Calculated properties

Task: estimate the r²SCAN result for Sn3AlSr2 (R3m, no. 160).
Answer: unit cell volume (hexagonal axes) 582.3 Å³ and number of formula units Z 3

Task: estimate the r2SCAN+rVV10 result for Ag2Br13 (P-1, no. 2).
Answer: unit cell volume 438.9 Å³ and number of formula units Z 1